First-principles data

In<sub>0.875</sub>Ga<sub>0.125</sub>P/In<sub>0.625</sub>Al<sub>0.375</sub>As interface (substrate: InP(110)) by HSE06+SOC → conduction band discontinuity ΔE<sub>c</sub> (positive if higher in In<sub>0.625</sub>Al<sub>0.375</sub>As) 0.110 eV, valence band discontinuity ΔE<sub>v</sub> (positive if higher in In<sub>0.875</sub>Ga<sub>0.125</sub>P) -0.262 eV, calculated bandgap of In<sub>0.875</sub>Ga<sub>0.125</sub>P 1.314 eV, calculated bandgap of In<sub>0.625</sub>Al<sub>0.375</sub>As 1.162 eV
In<sub>0.5</sub>Ga<sub>0.5</sub>P/Al<sub>0.5625</sub>Ga<sub>0.4375</sub>As interface (substrate: GaAs(001)) by HSE06+SOC → conduction band discontinuity ΔE<sub>c</sub> (positive if higher in Al<sub>0.5625</sub>Ga<sub>0.4375</sub>As) 0.183 eV, valence band discontinuity ΔE<sub>v</sub> (positive if higher in In<sub>0.5</sub>Ga<sub>0.5</sub>P) -0.167 eV, calculated bandgap of In<sub>0.5</sub>Ga<sub>0.5</sub>P 1.940 eV, calculated bandgap of Al<sub>0.5625</sub>Ga<sub>0.4375</sub>As 1.956 eV
Hg<sub>0.125</sub>Zn<sub>0.5</sub>Mg<sub>0.375</sub>S<sub>0.375</sub>Se<sub>0.625</sub>/Hg<sub>0.1875</sub>Mg<sub>0.8125</sub>S<sub>0.6875</sub>Se<sub>0.3125</sub> interface (substrate: GaAs(001)) by HSE06+SOC → conduction band discontinuity ΔE<sub>c</sub> (positive if higher in Hg<sub>0.1875</sub>Mg<sub>0.8125</sub>S<sub>0.6875</sub>Se<sub>0.3125</sub>) -0.041 eV, valence band discontinuity ΔE<sub>v</sub> (positive if higher in Hg<sub>0.125</sub>Zn<sub>0.5</sub>Mg<sub>0.375</sub>S<sub>0.375</sub>Se<sub>0.625</sub>) 0.429 eV, calculated bandgap of Hg<sub>0.125</sub>Zn<sub>0.5</sub>Mg<sub>0.375</sub>S<sub>0.375</sub>Se<sub>0.625</sub> 2.380 eV, calculated bandgap of Hg<sub>0.1875</sub>Mg<sub>0.8125</sub>S<sub>0.6875</sub>Se<sub>0.3125</sub> 2.768 eV
SrTiO<sub>3</sub>/KNbO<sub>3</sub> interface (substrate: SrTiO<sub>3</sub>(001)) by a dielectric-dependent hybrid+SOC (remark: this method failed a lab check: barrier for electrons) → conduction band discontinuity ΔE<sub>c</sub> (positive if higher in KNbO<sub>3</sub>) -0.708 eV
In<sub>0.6875</sub>Al<sub>0.3125</sub>P/GaAs interface (substrate: GaAs(001)) by HSE06+SOC → conduction band discontinuity ΔE<sub>c</sub> (positive if higher in GaAs) -0.296 eV, valence band discontinuity ΔE<sub>v</sub> (positive if higher in In<sub>0.6875</sub>Al<sub>0.3125</sub>P) -0.536 eV, calculated bandgap of In<sub>0.6875</sub>Al<sub>0.3125</sub>P 2.137 eV, calculated bandgap of GaAs 1.304 eV
PbHfO<sub>3</sub>/BaHf<sub>0.5</sub>Sn<sub>0.5</sub>O<sub>3</sub> interface (substrate: LaInO<sub>3</sub>(001)) by a dielectric-dependent hybrid+SOC (remark: this method failed a lab check: barrier for electrons) → conduction band discontinuity ΔE<sub>c</sub> (positive if higher in BaHf<sub>0.5</sub>Sn<sub>0.5</sub>O<sub>3</sub>) 2.007 eV
SrZr0.25Ti0.75O3/K0.5Na0.5SbO3 on K0.5Na0.5SbO3(001) by a dielectric-dependent hybrid+SOC (remark: this method failed a lab check: barrier for electrons) → conduction band discontinuity ΔE<sub>c</sub> (positive if higher in K<sub>0.5</sub>Na<sub>0.5</sub>SbO<sub>3</sub>) -1.988 eV
AlAs0.25P0.75/AlAs0.5P0.5 on GaP(001) by HSE06+SOC → conduction band discontinuity ΔE<sub>c</sub> (positive if higher in AlAs<sub>0.5</sub>P<sub>0.5</sub>) 0.053 eV, valence band discontinuity ΔE<sub>v</sub> (positive if higher in AlAs<sub>0.25</sub>P<sub>0.75</sub>) -0.177 eV, calculated bandgap of AlAs<sub>0.25</sub>P<sub>0.75</sub> 1.975 eV, calculated bandgap of AlAs<sub>0.5</sub>P<sub>0.5</sub> 1.852 eV
In<sub>0.0625</sub>Ga<sub>0.9375</sub>N/Al<sub>0.1875</sub>Ga<sub>0.8125</sub>N interface (substrate: GaN(0001)) by HSE06+SOC → conduction band discontinuity ΔE<sub>c</sub> (positive if higher in Al<sub>0.1875</sub>Ga<sub>0.8125</sub>N) 0.385 eV, calculated bandgap of In<sub>0.0625</sub>Ga<sub>0.9375</sub>N 2.962 eV, calculated bandgap of Al<sub>0.1875</sub>Ga<sub>0.8125</sub>N 3.572 eV
In<sub>0.125</sub>Al<sub>0.5625</sub>Ga<sub>0.3125</sub>As/Al<sub>0.9375</sub>Ga<sub>0.0625</sub>As<sub>0.625</sub>P<sub>0.375</sub> interface (substrate: GaAs(001)) by HSE06+SOC → conduction band discontinuity ΔE<sub>c</sub> (positive if higher in Al<sub>0.9375</sub>Ga<sub>0.0625</sub>As<sub>0.625</sub>P<sub>0.375</sub>) -0.330 eV, valence band discontinuity ΔE<sub>v</sub> (positive if higher in In<sub>0.125</sub>Al<sub>0.5625</sub>Ga<sub>0.3125</sub>As) 0.392 eV, calculated bandgap of In<sub>0.125</sub>Al<sub>0.5625</sub>Ga<sub>0.3125</sub>As 1.864 eV, calculated bandgap of Al<sub>0.9375</sub>Ga<sub>0.0625</sub>As<sub>0.625</sub>P<sub>0.375</sub> 1.927 eV
In<sub>0.25</sub>Ga<sub>0.75</sub>As<sub>0.75</sub>Sb<sub>0.25</sub>/GaAs<sub>0.5</sub>Sb<sub>0.5</sub> interface (substrate: InP(001)) by HSE06+SOC → conduction band discontinuity ΔE<sub>c</sub> (positive if higher in GaAs<sub>0.5</sub>Sb<sub>0.5</sub>) 0.308 eV, valence band discontinuity ΔE<sub>v</sub> (positive if higher in In<sub>0.25</sub>Ga<sub>0.75</sub>As<sub>0.75</sub>Sb<sub>0.25</sub>) -0.101 eV, calculated bandgap of In<sub>0.25</sub>Ga<sub>0.75</sub>As<sub>0.75</sub>Sb<sub>0.25</sub> 0.534 eV, calculated bandgap of GaAs<sub>0.5</sub>Sb<sub>0.5</sub> 0.741 eV
AlAs<sub>0.0625</sub>P<sub>0.9375</sub>/GaAs<sub>0.125</sub>P<sub>0.875</sub> interface (substrate: AlP(001)) by HSE06+SOC → conduction band discontinuity ΔE<sub>c</sub> (positive if higher in GaAs<sub>0.125</sub>P<sub>0.875</sub>) 0.600 eV, valence band discontinuity ΔE<sub>v</sub> (positive if higher in AlAs<sub>0.0625</sub>P<sub>0.9375</sub>) -0.638 eV, calculated bandgap of AlAs<sub>0.0625</sub>P<sub>0.9375</sub> 2.185 eV, calculated bandgap of GaAs<sub>0.125</sub>P<sub>0.875</sub> 2.147 eV
CdS<sub>0.6875</sub>Te<sub>0.3125</sub>/InAs interface (substrate: GaSb(110)) by HSE06+SOC (remark: this method failed a lab check: barrier for electrons) → conduction band discontinuity ΔE<sub>c</sub> (positive if higher in InAs) -0.433 eV
β-Al<sub>1.25</sub>In<sub>0.25</sub>Ga<sub>0.5</sub>O<sub>3</sub>/β-Al<sub>0.5</sub>Ga<sub>1.5</sub>O<sub>3</sub> interface (substrate: β-Ga<sub>2</sub>O<sub>3</sub>(010)) by a dielectric-dependent hybrid+SOC → conduction band discontinuity ΔE<sub>c</sub> (positive if higher in β-Al<sub>0.5</sub>Ga<sub>1.5</sub>O<sub>3</sub>) -0.278 eV, calculated bandgap of β-Al<sub>1.25</sub>In<sub>0.25</sub>Ga<sub>0.5</sub>O<sub>3</sub> 5.919 eV, calculated bandgap of β-Al<sub>0.5</sub>Ga<sub>1.5</sub>O<sub>3</sub> 5.440 eV
AlAs/Al<sub>0.4375</sub>Ga<sub>0.5625</sub>As interface (substrate: AlP<sub>0.8125</sub>Sb<sub>0.1875</sub>(001)) by HSE06+SOC → conduction band discontinuity ΔE<sub>c</sub> (positive if higher in Al<sub>0.4375</sub>Ga<sub>0.5625</sub>As) 0.314 eV, valence band discontinuity ΔE<sub>v</sub> (positive if higher in AlAs) -0.341 eV, calculated bandgap of AlAs 1.88 eV, calculated bandgap of Al<sub>0.4375</sub>Ga<sub>0.5625</sub>As 1.86 eV
In<sub>0.8125</sub>Ga<sub>0.1875</sub>As/In<sub>0.875</sub>Al<sub>0.125</sub>As<sub>0.75</sub>P<sub>0.25</sub> interface (substrate: In<sub>0.625</sub>Al<sub>0.375</sub>As(001)) by HSE06+SOC → conduction band discontinuity ΔE<sub>c</sub> (positive if higher in In<sub>0.875</sub>Al<sub>0.125</sub>As<sub>0.75</sub>P<sub>0.25</sub>) 0.249 eV, valence band discontinuity ΔE<sub>v</sub> (positive if higher in In<sub>0.8125</sub>Ga<sub>0.1875</sub>As) 0.167 eV, calculated bandgap of In<sub>0.8125</sub>Ga<sub>0.1875</sub>As 0.412 eV, calculated bandgap of In<sub>0.875</sub>Al<sub>0.125</sub>As<sub>0.75</sub>P<sub>0.25</sub> 0.828 eV
SrZrO3/PbZrO3 on NdScO3(001) by a dielectric-dependent hybrid+SOC (remark: this method failed a lab check: barrier for electrons) → conduction band discontinuity ΔE<sub>c</sub> (positive if higher in PbZrO<sub>3</sub>) -1.21 eV
CaZrO<sub>3</sub>/La<sub>0.5</sub>Y<sub>0.5</sub>InO<sub>3</sub> interface (substrate: La<sub>0.5</sub>Y<sub>0.5</sub>InO<sub>3</sub>(001)) by a dielectric-dependent hybrid+SOC (remark: this method failed a lab check: barrier for electrons) → conduction band discontinuity ΔE<sub>c</sub> (positive if higher in La<sub>0.5</sub>Y<sub>0.5</sub>InO<sub>3</sub>) -0.703 eV
β-Al0.25In0.25Ga1.5O3/β-Al1.25In0.5Ga0.25O3 on β-Ga2O3(001) by a dielectric-dependent hybrid+SOC → conduction band discontinuity ΔE<sub>c</sub> (positive if higher in β-Al<sub>1.25</sub>In<sub>0.5</sub>Ga<sub>0.25</sub>O<sub>3</sub>) 0.441 eV, calculated bandgap of β-Al<sub>0.25</sub>In<sub>0.25</sub>Ga<sub>1.5</sub>O<sub>3</sub> 5.04 eV, calculated bandgap of β-Al<sub>1.25</sub>In<sub>0.5</sub>Ga<sub>0.25</sub>O<sub>3</sub> 5.60 eV
MgS0.5625Se0.4375/Hg0.6875Mg0.3125S0.75Te0.25 on InP(110) by HSE06+SOC → conduction band discontinuity ΔE<sub>c</sub> (positive if higher in Hg<sub>0.6875</sub>Mg<sub>0.3125</sub>S<sub>0.75</sub>Te<sub>0.25</sub>) -1.509 eV, valence band discontinuity ΔE<sub>v</sub> (positive if higher in MgS<sub>0.5625</sub>Se<sub>0.4375</sub>) -1.343 eV, calculated bandgap of MgS<sub>0.5625</sub>Se<sub>0.4375</sub> 3.666 eV, calculated bandgap of Hg<sub>0.6875</sub>Mg<sub>0.3125</sub>S<sub>0.75</sub>Te<sub>0.25</sub> 0.813 eV
InAs0.75Sb0.25/GaSb on InAs0.75Sb0.25(001) by HSE06+SOC → conduction band discontinuity ΔE<sub>c</sub> (positive if higher in GaSb) 0.734 eV, valence band discontinuity ΔE<sub>v</sub> (positive if higher in InAs<sub>0.75</sub>Sb<sub>0.25</sub>) -0.386 eV, calculated bandgap of InAs<sub>0.75</sub>Sb<sub>0.25</sub> 0.0541 eV, calculated bandgap of GaSb 0.401 eV
Al0.0625Ga0.9375N/Al0.25Ga0.75N on GaN(0001) by HSE06+SOC → conduction band discontinuity ΔE<sub>c</sub> (positive if higher in Al<sub>0.25</sub>Ga<sub>0.75</sub>N) 0.214 eV, calculated bandgap of Al<sub>0.0625</sub>Ga<sub>0.9375</sub>N 3.35 eV, calculated bandgap of Al<sub>0.25</sub>Ga<sub>0.75</sub>N 3.68 eV
Al0.5625Ga0.4375As0.375Sb0.625/Al0.4375Ga0.5625Sb on GaSb(110) by HSE06+SOC → conduction band discontinuity ΔE<sub>c</sub> (positive if higher in Al<sub>0.4375</sub>Ga<sub>0.5625</sub>Sb) 0.331 eV, valence band discontinuity ΔE<sub>v</sub> (positive if higher in Al<sub>0.5625</sub>Ga<sub>0.4375</sub>As<sub>0.375</sub>Sb<sub>0.625</sub>) -0.197 eV, calculated bandgap of Al<sub>0.5625</sub>Ga<sub>0.4375</sub>As<sub>0.375</sub>Sb<sub>0.625</sub> 0.973 eV, calculated bandgap of Al<sub>0.4375</sub>Ga<sub>0.5625</sub>Sb 1.107 eV
KNbO<sub>3</sub>/LaScO<sub>3</sub> interface (substrate: LaScO<sub>3</sub>(001)) by a dielectric-dependent hybrid+SOC (remark: this method failed a lab check: barrier for electrons) → conduction band discontinuity ΔE<sub>c</sub> (positive if higher in LaScO<sub>3</sub>) 3.105 eV
GaP<sub>0.75</sub>Sb<sub>0.25</sub>/In<sub>0.3125</sub>Ga<sub>0.6875</sub>P interface (substrate: GaAs(001)) by HSE06+SOC → conduction band discontinuity ΔE<sub>c</sub> (positive if higher in In<sub>0.3125</sub>Ga<sub>0.6875</sub>P) 0.022 eV, valence band discontinuity ΔE<sub>v</sub> (positive if higher in GaP<sub>0.75</sub>Sb<sub>0.25</sub>) 0.469 eV, calculated bandgap of GaP<sub>0.75</sub>Sb<sub>0.25</sub> 1.469 eV, calculated bandgap of In<sub>0.3125</sub>Ga<sub>0.6875</sub>P 1.960 eV
Ge/Si0.71875Ge0.28125 on Ge(001) by HSE06+SOC → conduction band discontinuity ΔE<sub>c</sub> (positive if higher in Si<sub>0.71875</sub>Ge<sub>0.28125</sub>) -0.546 eV, valence band discontinuity ΔE<sub>v</sub> (positive if higher in Ge) 0.386 eV, calculated bandgap of Ge 0.716 eV, calculated bandgap of Si<sub>0.71875</sub>Ge<sub>0.28125</sub> 0.556 eV
In<sub>0.1875</sub>Ga<sub>0.8125</sub>As<sub>0.6875</sub>Sb<sub>0.3125</sub>/Al<sub>0.5</sub>Ga<sub>0.5</sub>As<sub>0.5</sub>Sb<sub>0.5</sub> interface (substrate: InP(001)) by HSE06+SOC → conduction band discontinuity ΔE<sub>c</sub> (positive if higher in Al<sub>0.5</sub>Ga<sub>0.5</sub>As<sub>0.5</sub>Sb<sub>0.5</sub>) 0.753 eV, valence band discontinuity ΔE<sub>v</sub> (positive if higher in In<sub>0.1875</sub>Ga<sub>0.8125</sub>As<sub>0.6875</sub>Sb<sub>0.3125</sub>) 0.140 eV, calculated bandgap of In<sub>0.1875</sub>Ga<sub>0.8125</sub>As<sub>0.6875</sub>Sb<sub>0.3125</sub> 0.569 eV, calculated bandgap of Al<sub>0.5</sub>Ga<sub>0.5</sub>As<sub>0.5</sub>Sb<sub>0.5</sub> 1.46 eV
interface of BiSc0.5Al0.5O3 with AgNbO3, coherently strained to (001)-oriented BiSc0.5Al0.5O3 by a dielectric-dependent hybrid+SOC (remark: this method failed a lab check: barrier for electrons) → conduction band discontinuity ΔE<sub>c</sub> (positive if higher in AgNbO<sub>3</sub>) -1.041 eV
β-AlIn0.25Ga0.75O3/β-Al1.25In0.5Ga0.25O3 on β-Ga2O3(−201) by a dielectric-dependent hybrid+SOC → conduction band discontinuity ΔE<sub>c</sub> (positive if higher in β-Al<sub>1.25</sub>In<sub>0.5</sub>Ga<sub>0.25</sub>O<sub>3</sub>) 0.016 eV, calculated bandgap of β-AlIn<sub>0.25</sub>Ga<sub>0.75</sub>O<sub>3</sub> 5.746 eV, calculated bandgap of β-Al<sub>1.25</sub>In<sub>0.5</sub>Ga<sub>0.25</sub>O<sub>3</sub> 5.586 eV
Si<sub>0.8125</sub>Ge<sub>0.1875</sub>/Si interface (substrate: Si(001)) by HSE06+SOC → conduction band discontinuity ΔE<sub>c</sub> (positive if higher in Si) -0.0546 eV, valence band discontinuity ΔE<sub>v</sub> (positive if higher in Si<sub>0.8125</sub>Ge<sub>0.1875</sub>) 0.196 eV, calculated bandgap of Si<sub>0.8125</sub>Ge<sub>0.1875</sub> 0.982 eV, calculated bandgap of Si 1.12 eV
In<sub>0.75</sub>Ga<sub>0.25</sub>As/In<sub>0.1875</sub>Al<sub>0.8125</sub>As<sub>0.6875</sub>Sb<sub>0.3125</sub> interface (substrate: InP(001)) by HSE06+SOC → conduction band discontinuity ΔE<sub>c</sub> (positive if higher in In<sub>0.1875</sub>Al<sub>0.8125</sub>As<sub>0.6875</sub>Sb<sub>0.3125</sub>) 1.07 eV, valence band discontinuity ΔE<sub>v</sub> (positive if higher in In<sub>0.75</sub>Ga<sub>0.25</sub>As) 0.105 eV, calculated bandgap of In<sub>0.75</sub>Ga<sub>0.25</sub>As 0.448 eV, calculated bandgap of In<sub>0.1875</sub>Al<sub>0.8125</sub>As<sub>0.6875</sub>Sb<sub>0.3125</sub> 1.62 eV
In<sub>0.75</sub>Al<sub>0.25</sub>P<sub>0.9375</sub>Sb<sub>0.0625</sub>/InP interface (substrate: InP(001)) by HSE06+SOC → conduction band discontinuity ΔE<sub>c</sub> (positive if higher in InP) -0.251 eV, valence band discontinuity ΔE<sub>v</sub> (positive if higher in In<sub>0.75</sub>Al<sub>0.25</sub>P<sub>0.9375</sub>Sb<sub>0.0625</sub>) 0.100 eV, calculated bandgap of In<sub>0.75</sub>Al<sub>0.25</sub>P<sub>0.9375</sub>Sb<sub>0.0625</sub> 1.535 eV, calculated bandgap of InP 1.384 eV